First-principles data

| Formula | Space group | Case | Functional | Remark | Electron effective mass m* [m_e] |
|---|---|---|---|---|---|
| tetragonal As2 In3 Li1 S2 | P4̄m2, No. 115 | - | BEEF-vdW | doubtful: the gap is so narrow that the bands may be inverted | 0.04 |
| orthorhombic Cd4 Hg1 Mg1 Se4 Te2 | Pmm2, No. 25 | 1 + 1 superlattice | EV93 | - | 0.12 |
| CsRb2Ag3Sb2 | R-3m | - | PBEsol+D3 | - | 0.25 |
| tetragonal Ir1 O4 Ta1 | I4₁md, No. 109 | - | DFT (r2SCAN) | - | 2.30 |
| monoclinic F6 In2 Sr1 | C2/c, No. 15 | - | DFT (r2SCAN) | - | 1.20 |
| monoclinic O1 S2 Sb2 | C2/m, No. 12 | - | r2SCAN+rVV10 | - | 0.49 |
| monoclinic I4 K1 Rb2 Tl1 | P2/m, No. 10 | - | DFT-LDA | doubtful | 0.44 |
| YSc2In3S6 | C2/m | - | DFT (PBEsol) | doubtful | 1.00 |
| triclinic Au1 I6 Na2 Te1 | P1, No. 1 | - | r2SCAN+rVV10 | - | 2.50 |
| orthorhombic La2 Mn1 O7 Sb1 | Imma, No. 74 | - | r2SCAN+U | - | 1.10 |
| tetragonal O4 Sc1 Ta1 | I4₁/a, No. 88 | - | DFT-LDA | - | 1.63 |
| zinc-blende BeSe | F-43m | -3% biaxial strain in the (111) plane, other dimensions held | GLLB-SC | - | 0.34 |
| orthorhombic Ca1 N6 | Fddd, No. 70 | - | DFT (r2SCAN) | - | 0.90 |
| monoclinic Hf1 K2 Li2 Te4 | C2/m, No. 12 | - | MGGAC | doubtful | 0.44 |
| rhombohedral Br6 Li1 Na2 V1 | R3, No. 146 | - | r2SCAN+U+rVV10 | - | 5.40 |
| hexagonal Eu1 Mn1 O1 S1 | P6₃mc, No. 186 | - | DFT (r2SCAN) | - | 1.60 |
| hexagonal Cl4 H2 Pr1 Tb1 | P6̄m2, No. 187 | - | r2SCAN+rVV10 | - | 3.10 |
| monoclinic Ag2 Cd1 S3 Si1 Te1 | Cm, No. 8 | - | TM | - | 0.17 |
| monoclinic TbAg(C₂O₄)(SO₄)·H₂O | C2/m, No. 12 | - | r2SCAN+rVV10 | - | 9.90 |
| (C3H6O)(Br2) | C2/c | - | r2SCAN+rVV10 | - | 2.10 |
| orthorhombic Eu1 Hg1 S4 Sn1 | Ama2, No. 40 | - | r2SCAN+rVV10 | - | 0.50 |
| LiThNSe | R-3m | - | DFT (r2SCAN) | - | 0.64 |
| orthorhombic B2 Sr1 Te4 | Cccm, No. 66 | - | mBJ | - | 0.42 |
| CsNa2SbSe4 | I-42m | -0.8% uniaxial strain along [100] | mBEEF | - | 1.06 |